Calculated properties

We ran HSE on CsLiUCl5 (C2/c) and found that its maximum absolute local magnetic moment on U (atomic-sphere integration) is 2.72 μ_B.